Simulation summary

- Ba₂CrTaO₆ [Fm3̄m]: r²SCAN+U second-order elastic constant C11 317 GPa, second-order elastic constant C12 101 GPa, second-order elastic constant C44 116 GPa
- Ag2HgGeTe2S2 [C2]: r²SCAN+rVV10 S 3p-band center vs. VBM (occupied states) -3.38 eV
- Cr₆CN₂ [P3̄1m], dilute Cu impurity: r2SCAN meta-GGA (remark: it replaces Cr) solution energy referenced to the solute chemical potential at saturation 1.14 eV, volume change of the host lattice 0.8 Å³ per solute atom
- CaZnSi₂As₄ [I4̄]: r2SCAN meta-GGA volume per atom 24.0 Å³ per atom
- Fe2Ni5Rh5 [C2/m]: r2SCAN meta-GGA EFG tensor eigenvalue Vzz for Fe -2.01 ×10²¹ V/m², Fe quadrupolar asymmetry parameter ηQ 0.53
- V3Ni4Si4 [Immm]: r2SCAN meta-GGA EFG tensor eigenvalue Vzz for Ni 2.42 ×10²¹ V/m², Ni quadrupolar asymmetry parameter ηQ 0.65, magnitude of e²qQ/h at the Ni site 9.50 MHz, frequency of the uppermost Ni NQR line 5.07 MHz
- Ni₃PdZn₄ [I4/mmm]: r2SCAN meta-GGA shear elastic modulus 68 GPa, Young's modulus E 180 GPa
- MnPdCl₆ [P3̄1m]: HSE06 hybrid DFT theoretical energy band gap 1.83 eV
- BaScSn [P4/nmm]: r2SCAN meta-GGA Néel temperature TN 338 K, magnon band width 579 meV, maximum magnon propagation speed 20 km/s
- ZrSnTe [P4/nmm]: Meep, on r²SCAN+rVV10 wire grid polariser extinction ratio (ER) at 365 nm 44.8 dB, wire grid polariser transmission at 365 nm 61 %
- CaBi₂O₄(110) surface [C2/c], Bi termination above CaO₃: r2SCAN meta-GGA surface energy γ 0.31 J/m²
- BaZn2Al3 [P6/mmm]: r2SCAN meta-GGA unscreened Drude plasma frequency ħω_p 6.00 eV, smallest principal Drude plasma energy ħω_p 5.90 eV, energy of the lowest-lying plasmon 12.01 eV, −ε1/ε2 at 633 nm 0.29, fraction of incident sunlight absorbed by an opaque specimen 31 %, luminous transmittance of a 10 nm thick film 15 %
- Sr₂RhO₄ [I4/mmm], dilute La impurity: r2SCAN meta-GGA (remark: it replaces Sr; with a chemical potential of -5.11 eV for the replaced atom) enthalpy of dissolution of the solute from its elemental form -7.73 eV
- Ba₂Pd [Pnnm]: r2SCAN meta-GGA reflectance dip wavelength 440 nm, reflectivity at the dip 27 %
- Ce₄N₂Se₃ [C2/c]: HSE06 hybrid DFT theoretical energy band gap 1.59 eV
- amorphous germanium-antimony-sulfur (27 at.% Ge, 40 at.% Sb and 33 at.% S): r²SCAN with HSE06's shift (remark: a learned potential made the glass) n(1550 nm) 4.388